r²SCAN+rVV10 run on tetragonal BiOI (space group P4/nmm) finished: m_h* along the heaviest direction = 8.50 m0, splitting between the top two valence bands at the VBM = 0.17 eV, minimum CB to CB+1 separation ΔE_min around the CBM = 0.63 eV, minimum VB1–VB2 splitting over states near the VBM = 0.00 eV, average in-plane electron effective mass = 0.21 m0
r²SCAN run on Be₃CuMgLi (space group R3m) finished: theoretical density = 2.93 g/cm^3, formation energy ΔE_cp relative to the most competing phases = 82 meV/atom, cohesive energy of the solid = 3.11 eV atom⁻¹, DOS at the Fermi level = 0.26 per eV per atom
GGA-PBE run on ε-TaN (space group P6̄2m) finished: formation energy per atom = -1.2 eV atom⁻¹; vs measured: TaN (hexagonal): formation enthalpy -251 kJ/mol, or -1.3 eV/atom (298 K)
self-consistent phonons (a learned potential corrected by r²SCAN, on DFT's structure as the potential relaxed it when warm) run on LiZnSb (space group F-43m), temperature: 300 finished: lowest static phonon frequency in the supercell at room temperature (SCPH, r2SCAN-corrected potential) = 38 cm-1, lowest cell-doubling ω_static (SCPH, 300 K, r2SCAN-corrected MLP) = 41 cm-1, static SCPH frequency of the lowest zone-center optical mode at room temperature using an r2SCAN-corrected MLIP = 142 cm-1, static frequency of the softest zone-centre optic mode, when that mode is polar, from SCPH at room temperature using an r²SCAN-corrected interatomic potential = 142 cm-1, anharmonicity score σ^A at room temperature from SCPH using an r2SCAN-corrected MLIP = 0.30, volume at room temperature from SCPH with an r2SCAN-corrected machine-learned potential = 21.65 A^3/atom